{"compound": "Pb₃SSeTe", "space_group": "P3m1", "method": "MACE-MPA-0 (machine-learned potential)", "cell volume (6 atoms) [Å³]": 185.3}
{"compound": "TiCo₂Be", "space_group": "Fm3̄m", "method": "DFT-PBE", "cell volume (Z = 4) [Å³]": 174.4}
{"compound": "LiMgPdP", "space_group": "F4̄3m", "method": "DFT-r2SCAN", "unit cell volume [Å³]": 235.7, "number of atoms in the cell": 16}
{"compound": "Cu₂HgSnTe₄", "space_group": "Fmm2", "method": "BEEF-vdW", "unit cell volume [Å³]": 1032, "number of formula units Z": 4}
{"compound": "RbTaO₃", "space_group": "Cmmm", "method": "DFT-PBEsol", "cell volume V (20 atoms) [Å³]": 275.6, "volume per atom [Å³]": 13.78}
{"compound": "Ga₅PN₃Sb", "space_group": "Imm2", "method": "optPBE-vdW", "volume of the unit cell [Å³]": 331.5, "number of formula units Z": 2, "volume per atom [Å³]": 16.58}
{"compound": "UAu₂", "space_group": "P6/mmm", "method": "DFT-PBEsol", "remark": "not the ground state", "cell volume V [Å³]": 58.26, "number of formula units Z": 1}
{"compound": "GeSi₇", "space_group": "R3", "method": "Tersoff (force field)", "cell volume V (hexagonal axes) [Å³]": 447.3, "number of formula units Z": 3}
{"compound": "Hf₂CO", "space_group": "R3̄m", "method": "DFT-PBEsol", "cell volume (hexagonal axes) [Å³]": 143.3, "number of formula units Z": 3}
{"compound": "BaPdSe", "space_group": "P2₁3", "method": "r²SCANh", "unit-cell volume [Å³]": 324.1, "number of atoms in the cell": 12, "volume per atom [Å³]": 27.01}
{"compound": "InSnTeI", "space_group": "Pmn2₁", "method": "r²SCAN+rVV10", "unit cell volume (Z = 2) [Å³]": 271.5, "volume per atom [Å³]": 33.94}
{"compound": "Sc2GaP3", "space_group": "P-6m2", "method": "DFT-r2SCAN", "conventional cell volume [Å³]": 111.5, "number of formula units Z": 1, "volume per atom [Å³]": 18.58}
{"compound": "ZrSiO₄", "space_group": "F4̄3m", "method": "mBEEF", "volume of the unit cell (Z = 4) [Å³]": 553.2, "volume per atom [Å³]": 23.05}
{"compound": "h-MgO", "method": "r²SCAN+rVV10", "cell volume [Å³]": 43.76, "number of formula units Z": 2, "volume per atom [Å³]": 10.94}
{"compound": "Mn₃CoPtNi₅", "space_group": "Pm", "method": "DFT-PBEsol", "unit cell volume (Z = 1) [Å³]": 115.7, "volume per atom [Å³]": 11.57}
{"compound": "Fe₂PtNi₉", "space_group": "P4/mmm", "method": "MACE-MPA-0 (machine-learned potential)", "conventional cell volume (Z = 1) [Å³]": 138.4}
{"compound": "RbMnF₄", "space_group": "P2₁/c", "method": "PBE+U", "conventional cell volume (24 atoms) [Å³]": 391.9}
{"compound": "Bi3InO6", "space_group": "R-3", "method": "DFT-r2SCAN", "volume of the unit cell (hexagonal axes, Z = 6) [Å³]": 992.4}
{"compound": "KCdP", "space_group": "P6₃/mmc", "method": "DFT-r2SCAN", "volume of the conventional unit cell [Å³]": 166.5, "number of atoms in the cell": 6}
{"compound": "Sr2CoOsO6", "space_group": "P-1", "method": "r²SCAN+U", "unit cell volume [Å³]": 123.0, "number of formula units Z": 1}
{"compound": "Si₂S₃O", "space_group": "C2", "method": "PET-OMAD-S (machine-learned potential)", "volume of the unit cell [Å³]": 244.1, "number of atoms in the cell": 12}
{"compound": "CaIr₂SiGe", "space_group": "I4mm", "method": "LAK", "cell volume V (10 atoms) [Å³]": 176.0}
{"compound": "face-centered cubic Ta", "method": "DFT-PBE", "volume of the conventional unit cell [Å³]": 75.28, "number of atoms in the cell": 4}
{"compound": "TaV5Rh2", "space_group": "P-4m2", "method": "MACE-MPA-0 (machine-learned potential)", "unit cell volume (8 atoms) [Å³]": 113.6, "volume per atom [Å³]": 14.20}
{"compound": "Ga₂CO", "space_group": "R3̄m", "method": "MACE-MPA-0 (machine-learned potential)", "unit-cell volume (hexagonal axes) [Å³]": 279.4, "number of formula units Z": 6, "volume per atom [Å³]": 11.64}
{"compound": "Ca3Sb2P", "space_group": "P-62m", "method": "TM", "unit-cell volume (Z = 2) [Å³]": 347.5}
{"compound": "HfZr₂NbO₈", "space_group": "P4̄m2", "method": "MACE-MPA-0 (machine-learned potential)", "cell volume (Z = 1) [Å³]": 137.0}
{"compound": "RbAgCuBr₄", "space_group": "I4̄m2", "method": "DFT-r2SCAN", "unit cell volume [Å³]": 488.9, "number of formula units Z": 2}
{"compound": "CSi₅", "space_group": "Cmc2₁", "method": "DFT (LDA)", "cell volume (Z = 4) [Å³]": 416.3}
{"compound": "CuCoSc₂O₆", "space_group": "R3", "method": "r²SCAN+rVV10", "unit-cell volume (hexagonal axes) [Å³]": 302.7, "number of formula units Z": 3, "volume per atom [Å³]": 10.09}
{"compound": "ScMn₂SiC", "space_group": "Cmcm", "method": "DFT-r2SCAN", "cell volume [Å³]": 255.2, "number of atoms in the cell": 20, "volume per atom [Å³]": 12.76}
{"compound": "K2PdP2", "space_group": "Cmcm", "method": "DFT-PBE", "unit cell volume (20 atoms) [Å³]": 565.4}